Calculated properties

Calculations on As1 Te1 Y1 (P4/nmm) with PET-OMat-S (machine-learned potential) yield a volume of the conventional unit cell of 151.5 Å³ and a number of atoms in the cell of 6. Calculations on ordered Sn<sub>0.5</sub>Si<sub>0.5</sub>O<sub>2</sub> (F-43m) with MACE-MPA-0 (machine-learned potential) yield a unit cell volume of 550.3 Å³, a number of atoms in the cell of 24 and a volume per atom of 22.93 Å³. Calculations on Hf1 Mg1 N2 (R-3m) with DFT-LDA yield a volume of the unit cell (hexagonal axes) of 130.7 Å³, a number of atoms in the cell of 12 and a volume per atom of 10.89 Å³. With r2SCAN meta-GGA, we obtain for H6 Ru1 Zn2 (Fm-3m) a unit cell volume of 269.3 Å³ and a number of atoms in the cell of 36. Calculations on Al1 Co1 O6 Sm2 (R-3) with r2SCAN+U yield a unit-cell volume (hexagonal axes, 30 atoms) of 312.3 Å³ and a volume per atom of 10.41 Å³. With r2SCAN meta-GGA, we obtain for MgPt2Si (P63/mmc) a unit cell volume (Z = 2) of 127.0 Å³ and a volume per atom of 15.88 Å³. Calculations on As1 In5 N2 Sb2 (R3m) with PET-OMat-S (machine-learned potential) yield a cell volume V (hexagonal axes) of 779.2 Å³ and a number of formula units Z of 3. Calculations on B2 Nb1 Ni1 (Pnma) with r2SCAN meta-GGA yield a unit cell volume (16 atoms) of 153.0 Å³. With DFT (PBEsol), we obtain for Al1 Ni4 Sb1 (F-43m) a cell volume (24 atoms) of 304.8 Å³ and a volume per atom of 12.70 Å³. Calculations on VNi2Ga (Fm-3m) with PET-OMat-S (machine-learned potential) yield a cell volume V (Z = 4) of 194.2 Å³. Calculations on Cs1 Ir3 O6 Rb2 (Cm) with r2SCAN meta-GGA yield a conventional cell volume of 347.5 Å³ and a number of atoms in the cell of 24. With SevenNet-0 (machine-learned potential), we obtain for Fe1 Mn4 (I4/m) (remark: not the ground state) a unit cell volume (10 atoms) of 107.4 Å³ and a volume per atom of 10.74 Å³.